First-principles data

Calculations on BaNi2(AsO4)2 in R-3 with r2SCAN+U shifted to the HSE06 gap yield a static refractive index n(0) of 1.83, a high-frequency dielectric constant of 3.36, an index of refraction n for 589 nm light of 1.86, a long-wavelength birefringence of 0.022, a birefringence Δn at 589 nm of 0.025 and a reciprocal dispersive power of 43.
Calculations on Rb4Ce3PuS8 in R-3m with r2SCAN+rVV10 shifted to the HSE06 gap yield an ordinary-ray index of refraction at a wavelength of 589 nm of 2.15 and a real part of the refractive index for E ∥ c at 589 nm of 1.99.
With r2SCAN, we obtain for Ni2GaAs in P21/c an average Bader charge of Ni of -0.10 e, an average Bader charge of Ga of 0.39 e and an average Bader charge of As of -0.20 e.
With r2SCAN, we obtain for AgZnIn4 in P4/mmm an imaginary dielectric function ε_2 (interband only) at 3 eV of 7.0 and an imaginary dielectric function ε_2 (interband only) at 5 eV of 2.1.
Calculations on RbTlCu2Cl4 in I222 with r2SCAN+rVV10 yield a density of states effective mass for electrons of 3.6 m_e, a conduction-band effective DOS at 300 K of 1.7e+20 per cm³, a spacing of the two lowest CBs of 1.05 eV, a hole effective mass of 1.9 m_e, a hole DOS effective mass of 1.8 m_e and a VB effective density of states at 300 K of 6.3e+19 per cm³.
With r2SCAN+rVV10, we obtain for a random alloy of Bi4Te2.25Se0.75 in R-3m an E_mix of 6.1 meV/atom, an interaction parameter Ω of 0.076 eV per shared site, a ρ_calc of 8.27 g/cm3 and a volume expansion relative to Vegard's rule of 0.9 %.
With r2SCAN, we obtain for EuMo2Ge2N in P4/mmm a V_zz(N) of 2.96 ×10²¹ V/m², a η_Q(N) of 0.00, a N NQCC (absolute value) of 1.46 MHz and a highest nuclear quadrupole resonance frequency of nitrogen of 1.10 MHz.
With r2SCAN+rVV10, we obtain for C13H16N2S in P-1 an enthalpy of formation of -0.06 eV atom⁻¹.
Calculations on C13H13NOS in Pc with r2SCAN+rVV10 yield an electron m* (∥ b) of 0.81 m_e and an electron effective mass along c of 2.8 m_e.
Calculations on zirconium tin carbide MAX phase with r2SCAN+rVV10 yield a calculated band gap of 0.00 eV.
With r2SCAN, we obtain for Ca3Co8B6 in Fmmm a modulus of rigidity (G) of 111 GPa, an elastic modulus (E) of 275 GPa, a Poisson's ratio of 0.24, a ρ_calc of 5.85 g/cm3, a bulk modulus B of 178 GPa and a universal anisotropy of 0.11.
Calculations on amorphous Sb20Ge18Se62 with r2SCAN+rVV10 (remark: a learned potential made the glass; this method failed its lab check; its conductivities tend to be low) yield an Allen–Feldman (AF) thermal conductivity at T = 300 K of 0.153 W/mK and a coefficient of thermal diffusivity at 300 K of 0.118 mm²/s.